Computed values

Crystal, Space group, Functional, Remark, M_tot [μB per formula unit]
tetragonal LaRuGe, "P4/nmm, no. 129", DFT-r2SCAN, -, 0.00
triclinic Ga16Al15Si2As31, "P1, no. 1", DFT-r2SCAN, -, 0.00
tetragonal Ba3Hf2O7, "I4/mmm, no. 139", r²SCANh, -, 0.00
orthorhombic Ba3Pd2Te, "Pmmn, no. 59", r²SCAN+rVV10, -, 0.00
cubic perovskite thallium magnesium fluoride, -, DFT-r2SCAN, -, 0.00
Cs4PuF10, C2/m, r²SCAN+U, -, 4.00
Mn3FePt4, P4/mmm, DFT (LDA), not the ground state; doubtful: the cell isn't fully relaxed, 8.88
tetragonal ferroferric oxide, "I4_1md, no. 109", DFT-PBEsol, -, 0.00
monoclinic W3Mo2Fe5P6, "Cm, no. 8", DFT-PBE, another spin order may be lower, 4.21
orthorhombic PrIr4Ga, "Pmma, no. 51", DFT-r2SCAN, 4f moments left out, 0.00
TaTiVHfS8, P2/m, SOGGA11, another spin order may be lower, 1.60
tetragonal Sc5Mg4Ag, "P4/mmm, no. 123", DFT-r2SCAN, -, 0.25
rhombohedral ReAg2Cl6, "R-3, no. 148", rev-vdW-DF2, other calculations of this phase find no net moment, 3.00
Co3Pt2Ni4, C2/m, HISS, "doubtful: the cells may be in different spin or electronic states, so their differences needn't come from the stated change", 10.51
Hf2Ru3In2, I4/mmm, DFT-r2SCAN, -, 0.00
monoclinic Co2Pt5Ni5, "C2/m, no. 12", DFT-HSE06, -, 10.69